DFT results

pilsenite (Bi4Te3) (space group R-3m, rhombohedral) by r²SCAN+D4 -> formation energy -0.19 eV/atom